Q: What does r2SCAN meta-GGA give for RuCa₂H₆ (space group Fm3̄m, no. 225) (evaluated at temperature T = 300 K)?
A: The cubic forces at classical thermal displacements percent of harmonic is 18 and the tunnelling percent of conductivity is 1.